At the DFT (PBEsol) level, monoclinic ordered BaHf$_{0.5}$Zr$_{0.5}$P$_{2}$ [P2/m] shows a mean distance from the Ba site to its 6 nearest neighbours of 3.127 Å.